Simulation summary

NbV2Al in No. 225
functional: DFT (r2SCAN)
average net Bader charge per Nb atom: -0.14 e
average net Bader charge per V atom: 0.17 e
average net Bader charge per Al atom: -0.20 e

K3Dy2HoSe6 in No. 12
functional: r²SCAN+rVV10
electron m* (∥ a): 0.45 m₀
electron effective mass along b: 0.45 m₀
effective electron mass along c*: 0.71 m₀